Simulation summary

[r2SCAN with HSE06 band edges] BaHf2O5 (No. 12), Hf-on-Ba antisite, Wyckoff site 4i, x = 0.15, y = 0, z = 0.5 (remark: further charges may be stable): zero-phonon line (ZPL) for hole capture at q = +1 = 4.27 eV, structural relaxation energy after a defect of charge +1 captures a hole = 2.17 eV, avg. phonon energy (h⁺ capture at q = +1) = 35 meV, classical barrier for nonradiative hole capture in charge state +1 = 0.50 eV, PL band maximum ħω_max for radiative capture of a VBM hole in charge state +1 = 2.09 eV, PL FWHM (300 K, hole capture, initial charge +1) = 0.85 eV
[DFT (r2SCAN)] CoNiP (No. 216): L* = 77, C*_ab = 8
[r2SCAN+SOC] Mg2Cd2TeSe3 (C2): VB split-off energy = 0.51 eV, valence-band spin splitting = 0.00 meV, k-linear spin-splitting coefficient of the valence band = 0.12 eV Å, spin-splitting energy ΔE (CB) = 0.00 meV, SOC-induced spin-splitting parameter α (conduction band) = 0.09 eV Å
[r2SCAN+rVV10] C10H28Cl4P4Si (No. 2): electron occupation of the 3p subshell per chlorine atom = 5.5, centroid of the occupied Cl 3p PDOS (E_VBM = 0) = -2.22 eV
[r2SCAN+rVV10] melt-quenched amorphous silicon-nitrogen (64 at.% Si and 36 at.% N, ρ = 2.362 g/cm³) (remark: a learned potential made the glass; this method failed its lab check; its conductivities tend to be low): κ_AF(600 K) = 0.953 W m⁻¹ K⁻¹
[DFT (r2SCAN)] Ni5RuZn4 (No. 123): magnetisation μ_0M = 0.061 T, degree of spin polarisation at the Fermi energy = 3 %
[r2SCAN+U] CaV4O10 (No. 25): stiffness coefficient c44 = 21.0 GPa, stiffness coefficient c55 = 31.8 GPa, stiffness coefficient c66 = 63.7 GPa
[DFT (r2SCAN)] Zr3Ni5 (Cmcm): Im ε_inter at ħω = 0.5 eV = 91, Im ε_inter at ħω = 0.75 eV = 67, Im ε_inter at ħω = 1 eV = 48, Im ε_inter at ħω = 1.25 eV = 45, Im ε_inter at ħω = 1.5 eV = 34, Im ε_inter at ħω = 2 eV = 27